rhombohedral SnZn3SeTe3 [#160]; r2SCAN; conventional cell volume (hexagonal axes, 24 atoms): 581.8 Å³
tetragonal hafnium niobium antimonide Hf2NbSb [#123]; MS-B86bl; unit cell volume (Z = 1): 81.45 Å³
monoclinic calcium ruthenium oxide Ca3RuO5 [#4]; r2SCAN; unit cell volume: 242.1 Å³; number of formula units Z: 2
cubic Co24Al5 intermetallic [#217]; r2SCAN; conventional cell volume: 656.0 Å³; number of atoms in the cell: 58
rhombohedral ordered Mg0.5Hg0.5S0.75Se0.25 [#160]; PBE; volume of the unit cell (hexagonal axes, 24 atoms): 620.2 Å³; volume per atom: 25.84 Å³
monoclinic lanthanum nickel nitride La6Ni2N [#14]; r2SCAN; cell volume V: 486.9 Å³; number of atoms in the cell: 18
monoclinic indium gallium arsenide In3Ga2As5 [#8]; PBE; volume of the conventional unit cell: 542.4 Å³; number of formula units Z: 2; volume per atom: 27.12 Å³
Rb2In4IClBr4 [Cmmm]; r2SCAN0; unit-cell volume (24 atoms): 939.0 Å³
AgInSe2 [P3m1]; RPBE; cell volume (Z = 1): 124.3 Å³
cubic Nb15Sn intermetallic [#221]; r2SCAN; unit cell volume (16 atoms): 291.3 Å³
La12Ni6Al [Im-3]; r2SCAN; unit cell volume: 1055 Å³; number of formula units Z: 2
triclinic C24H40O2 [#2]; r2SCAN+rVV10; unit-cell volume: 504.2 Å³; number of formula units Z: 1; volume per atom: 7.640 Å³